Calculated properties

According to DD-RSH-CAM with spin-orbit coupling, Y2TeS2 [Immm] has a computed E$_g$^dir − E$_g$ (DD-RSH-CAM) of 0.37 eV.